DFT results

Task: estimate the r2SCAN+D3(BJ) result for HfPtS₆Zr (space group No. 156) (remark: without LO-TO splitting).
Answer: highest optical phonon frequency at Γ 360 cm-1

Q: What does r2SCAN give for CdMnSe₂ (space group No. 25) (remark: not the ground state; without LO-TO splitting)?
A: The highest optical phonon frequency at Γ is 231 cm-1.